DFT results

tetragonal NiIr$_{2}$InB (nickel iridium indium boride) in P4/mmm was studied in DFT (r2SCAN), where its states at the Fermi level equals 0.25 per eV per atom.
Within DFT (r2SCAN), hexagonal intermetallic Zr$_{3}$Ni$_{2}$PtZn$_{3}$ in P-62m is found to have a states at the Fermi level of 0.62 per eV per atom.